| Formula | Space group | System | Method | Remark | Maximum first-shell bond length around tellurium [Å] |
|---|---|---|---|---|---|
| TeSe3O | P1 | -1% biaxial strain in the (010) plane | HSE06 hybrid DFT | doubtful: two programs disagree under PBEsol | 2.657 |